{"compound": "Y3Pt2ZnIn3", "space_group": "P-62m", "method": "r2SCAN meta-GGA", "absorption cross section per particle volume (C_abs/V) for a small sphere immersed in water, 400 to 700 nm [μm²/μm³]": 16, "absorption cross section per particle volume (C_abs/V) for a small sphere immersed in water, 700 to 1350 nm [μm²/μm³]": 4.0}
{"compound": "La3MgIr2", "space_group": "Ibam", "method": "r2SCAN meta-GGA", "absorption cross section per particle volume (C_abs/V) for a small sphere immersed in water, 400 to 700 nm [μm²/μm³]": 19, "absorption cross section per particle volume (C_abs/V) for a small sphere immersed in water, 700 to 1350 nm [μm²/μm³]": 5.7}
{"compound": "YMg2Sb2", "space_group": "P-3m1, No. 164", "method": "r2SCAN+rVV10", "absorption cross section per particle volume (C_abs/V) for a small sphere immersed in water, 400 to 700 nm [μm²/μm³]": 9.8, "absorption cross section per particle volume (C_abs/V) for a small sphere immersed in water, 700 to 1350 nm [μm²/μm³]": 11}
{"compound": "YbAu2Si2", "space_group": "I4/mmm, No. 139", "method": "r2SCAN meta-GGA", "absorption cross section per particle volume (C_abs/V) for a small sphere immersed in water, 400 to 700 nm [μm²/μm³]": 15, "absorption cross section per particle volume (C_abs/V) for a small sphere immersed in water, 700 to 1350 nm [μm²/μm³]": 8.2}